Crystal; Symmetry; Theory; Shear modulus μ [GPa]; Young modulus [GPa]; Poisson's ratio (μ); Mass density [g/cm3]; Modulus of hydrostatic compression [GPa]; Ranganathan–Ostoja-Starzewski anisotropy index
monoclinic CaAsN; P2₁/m; r²SCAN; 36.6; 92.9; 0.27; 3.89; 65.8; 0.34
Ca4Ni3CoSi8O24; P2; r2SCAN+U; 68.0; 172; 0.27; 3.79; 119; 0.40